Cs6Ag2O [P63mc] / r2SCAN / energy above the convex hull: 79 meV atom⁻¹ / cohesive energy: 1.73 eV per atom / N(EF): 0.49 per eV per atom / unrenormalized Sommerfeld coefficient γ0: 10.44 mJ/(mol K²) / density: 3.81 g cm⁻³